Ba8RhPd2Ag [P2/m] / r2SCAN meta-GGA / cell volume per atom 45.4 Å^3/atom
LiNSeTh [R-3m] / r2SCAN with spin–orbit coupling / hole-band spin splitting 0.00 meV / α (VB spin splitting) 0.00 eV Å / magnitude of the conduction-band spin splitting 0.00 meV / spin-splitting strength α in the conduction band 0.00 eV Å
GeK$_2$Se$_4$ [P2$_1$/c] / r2SCAN+rVV10 / B/G 2.45 / longitudinal elastic wave velocity (v$_l$) 2.77 km s⁻¹ / v$_t$ 1.42 km s⁻¹ / mean sound velocity v$_m$ 1.59 km s⁻¹ / Debye temperature T$_D$ 153 K / κ$_{min}$ 0.33 W/m-K
CdCu$_2$SSe$_3$Sn [Cm], temperature: 300, mass of: S, mass: 79.0 / Boltzmann equation in r2SCAN, with S's mass set to 79 / average phonon linewidth-to-frequency ratio at 300 K from the r2SCAN Boltzmann transport equation with the mass of one element modified 4.33 % / off-diagonal share of the phonon thermal conductivity at 300 K from r2SCAN Boltzmann transport with one atomic species assigned a different mass 2.65 % / four-phonon scattering fraction for heat-carrying modes at 300 K from the Boltzmann transport equation with r2SCAN and an altered atomic mass for one element 16.9 % / mean free path above which phonons carry half of the heat at 300 K (Boltzmann transport equation, r²SCAN, altered mass for one element) 168.3 nm
6R-tantalum diselenide, under 4.5 GPa / OFR2 / density of states within about 0.2 eV of the Fermi energy 0.571 states/eV per atom
strontium gadolinium oxide (Sr$_2$GdO$_4$) [Pbam], (010)-oriented surface, terminated by O over Sr / r2SCAN meta-GGA / site-projected magnetic moment of the outermost O atoms 0.28 Bohr magnetons / site-projected magnetic moment of the outermost Gd atoms 6.69 Bohr magnetons
C$_6$H$_{10}$N$_8$S$_2$ [C2/c] / r2SCAN+rVV10 shifted to the HSE06 gap / threshold energy for direct absorption of 1 per micrometer 5.12 eV / calculated energy difference ΔE (absorption onset minus band gap) 0.13 eV / threshold energy for direct absorption of 10 per micrometer 5.47 eV / α$_{dir}$(589 nm) 0.00 per μm / ideal solar conversion efficiency of a 0.5 micron thick PV cell without phonon-assisted absorption 0.0 %
leiteite zinc metaarsenite, point defect Se$_{\mathrm{As}}$, Wyckoff 4e, x = 0.49, y = 0.72, z = 0.91 / DD-RSH-CAM / charge-state transition level (+/-) referenced to the VBM 3.84 eV / charge-state transition level (+/-) under the CBM 2.18 eV
Y$_2$MoO$_6$(010) on a GdNbO$_4$(010) substrate / r2SCAN+rVV10 / separation work 2.17 J m-2 / minimum atom–atom distance between film and substrate 2.31 Å / dipole potential step across the interface -0.05 eV
GeLaPRu$_2$(001) slab [I4mm], terminated by a half-occupied layer of La over P / r2SCAN meta-GGA / vacuum work function 1.65 eV
ordered Hf$_{1.5}$Ti$_{0.5}$CS [P-6m2] / DFT-LDA (remark: doubtful: it includes the strain energy of another functional's geometry) / formation energy from the elements -1.56 eV atom⁻¹
yttrium nickel nitride (Y$_2$NiN$_2$) [I4/mmm] / PBEsol+DMFT / largest screened d-shell local moment in the paramagnetic phase 0.023 Bohr magnetons / largest instantaneous d-shell magnetic moment 0.876 Bohr magnetons
Eu$_3$O$_6$Sb [R-3] / r2SCAN meta-GGA / Eu magnetic moment 6.44 Bohr magnetons
As$_2$GeO$_7$ [P-1] / r2SCAN meta-GGA / elastic tensor component C$_{24}$ 0.6 GPa / elastic tensor component C$_{25}$ 13.9 GPa / elastic tensor component C$_{26}$ -10.7 GPa / elastic tensor component C$_{34}$ 13.2 GPa / elastic tensor component C$_{35}$ -10.4 GPa / elastic tensor component C$_{36}$ -13.9 GPa
S$_2$Sc$_2$Te [Immm], point defect V$_{\mathrm{Sc}}$, under the most favorable growth conditions for the defect / r2SCAN+rVV10 with HSE06 band edges (remark: further charges may be stable) / E$_f$(q = +3, E$_F$ = E$_{VBM}$) 3.07 eV / E$_f$(q = +1, E$_F$ = E$_{VBM}$) 2.90 eV / E$_f$(q = -1, E$_F$ = E$_{VBM}$) 3.84 eV / E$_f$(q = -2, E$_F$ = E$_{VBM}$) 4.05 eV / E$_f$(q = -3, E$_F$ = E$_{VBM}$) 4.49 eV
zirconium titanium tin selenide (Zr$_2$TiSn$_2$Se$_{10}$) [P3m1] / rev-vdW-DF2 (remark: doubtful: the gap is so narrow that the bands may be crossed or inverted) / calculated energy gap 0.04 eV
beryllium mercury magnesium sulfide (BeHgMg$_2$S$_4$) [R3m] / DFT (PBEsol) / lowest ω$_{opt}$(Γ) (< 0 if imaginary) 27.26 1/cm
La-In-Ga compound LaInGa [Imma] / r2SCAN meta-GGA / imaginary part of the dielectric constant due to interband transitions at 0.5 eV 13 / imaginary part of the dielectric constant due to interband transitions at 0.75 eV 11 / imaginary part of the dielectric constant due to interband transitions at 1 eV 17 / imaginary part of the dielectric constant due to interband transitions at 1.25 eV 28 / imaginary part of the dielectric constant due to interband transitions at 1.5 eV 26 / imaginary part of the dielectric constant due to interband transitions at 2 eV 14
amorphous Hf0.8Ti0.2O1.45N0.36 on Ge / r2SCAN with hybrid band edges (remark: a learned potential made the glass; this method failed its lab check) / conduction-band edge of Hf$_{0.8}$Ti$_{0.2}$O$_{1.45}$N$_{0.36}$ above that of Ge 1.521 eV / valence-band edge of Ge above that of Hf$_{0.8}$Ti$_{0.2}$O$_{1.45}$N$_{0.36}$ 2.332 eV
scandium zinc oxide (Sc$_3$ZnO) [P6$_3$/m] / r2SCAN meta-GGA (remark: metallic, and in good metals electrons carry most of the heat) / B/G 1.74 / longitudinal elastic wave velocity (v$_l$) 6.22 km s⁻¹ / v$_t$ 3.55 km s⁻¹ / mean sound velocity v$_m$ 3.94 km s⁻¹ / Debye temperature T$_D$ 459 K / κ$_{min}$ 1.1 W/m-K
CaCuAs [Pnma], (100) surface / r2SCAN meta-GGA / surface energy 0.93 J m-2
Bi2B8O15 [P-1], (001) surface, ending in O over BiB2O3, from the bulk band edges / r2SCAN meta-GGA / surface ionisation energy 5.23 eV
polar orthorhombic hafnium oxide, H$_{\mathrm{i}}$ diffusion, q = +1 / RPA+ on HSE06's orbitals (remark: this method missed its lab check) / migration energy along the [0 0 1] direction 0.92 eV
cesium thallium niobium sulfide (CsTl$_2$NbS$_4$) [I-42m] / r2SCAN+rVV10 / distance between the nearest niobium and sulfur atoms 2.29 Å / distance between the nearest thallium and sulfur atoms 3.10 Å / distance between the nearest cesium and sulfur atoms 3.46 Å